Computed values

Within r2SCAN+rVV10, P-6m2 WN(10-10) on C2/m SrBi2O4(100) is found to have a minimum interfacial distance of 3.20 angstrom and an interface dipole potential of 1.07 eV.
Within DFT-r2SCAN, ScMnPt6 (space group P4/mmm) is found to have a crystal density of 17.17 g/cm^3, a formation energy ΔE$_{cp}$ relative to the most competing phases of 7 meV/atom, a cohesion energy of 5.98 eV atom⁻¹ and a N(E$_{F}$) of 0.80 per eV per atom.